First-principles data

r2SCAN meta-GGA predicts that Ti6InSb (Amm2, orthorhombic) has an electric field gradient Vzz at In of -1.31 ×10²¹ V/m², an EFG asymmetry parameter η at the In site of 0.42, a modulus of the indium nuclear quadrupole coupling e²Qq/h of 24.5 MHz, a maximum indium nuclear quadrupole resonance (NQR) frequency of 4.02 MHz, an electric field gradient Vzz at Sb of 2.85 ×10²¹ V/m² and an EFG asymmetry parameter η at the Sb site of 0.74. phonons alone in r2SCAN, at 300 K predicts that La4ON2 (I4/mmm, tetragonal) (spin-orbit: if heavy) has an electron-phonon resistivity ρe-ph at room temperature of 38.76 micro-ohm cm and a conduction-electron mean free path at room temperature calculated with r2SCAN plus any correction for spin-orbit interaction of 4.2 nm. r2SCAN meta-GGA gives Ba3TiS5 (I4/mcm) a bulk modulus of 42 GPa. r2SCAN meta-GGA predicts that Ba3Ti2O7 (I4/mmm, tetragonal) has an atomic volume of 14.3 Å³/atom. HSE06 hybrid DFT predicts that Ba3TiNb2O9 (P-3m1, trigonal) has a maximum absolute local magnetic moment on Ti (atomic-sphere integration) of 0.14 Bohr magnetons. MS2 predicts that ordered K0.5Li0.5NbO3 (R3, rhombohedral) has an atomic volume of 12.7 Å³/atom. HSE06 hybrid DFT gives Ag6SbF12 (R-3) a computed band gap in one spin channel of 2.59 eV. r2SCAN meta-GGA gives VRuIr2 (P4/mmm, tetragonal) a ⟨q_Bader⟩(V) of 1.35 e, a ⟨q_Bader⟩(Ru) of -0.06 e and a ⟨q_Bader⟩(Ir) of -0.65 e. r2SCAN meta-GGA predicts that BaCuGa3 (Cmcm, orthorhombic) has a volume-normalized absorption cross section of a small nanosphere in water (400–700 nm) of 18 μm²/μm³ and a volume-normalized absorption cross section of a small nanosphere in water (700–1350 nm) of 5.5 μm²/μm³. r2SCAN meta-GGA gives RbNa2AuO2 (Pnnm) a heat capacity per unit mass at constant volume and 298 K of 0.370 J/g·K. r2SCAN meta-GGA predicts that Ba4BiAs3O10 (P1, triclinic) (on the lattice of Ba4BiSb3O10) has a min. optical phonon freq. at Γ (imag. as negative) of 39.59 1/cm, an orientationally averaged electronic relative permittivity εr,∞ of 3.988 and an isotropically averaged refractive index n(λ → ∞) of 1.997. SG4 gives the (11-20) surface of Nb4NiInC2 (P-6m2, hexagonal) (4.7 Å film) a work function Φ of 3.84 eV.